With anisotropic Eliashberg theory in PBEsol, we obtain for RhPb2 (space group #139) a superconducting critical temperature T_c (anisotropic Migdal–Eliashberg) of 7.6 K. Measurements on RhPb2 (C16, I4/mcm) find a superconducting temperature of 2.66 K. Calculations on Hf2PdH2 (space group #139) with anisotropic Eliashberg theory in PBEsol yield a superconducting critical temperature T_c (anisotropic Migdal–Eliashberg) of 5.0 K.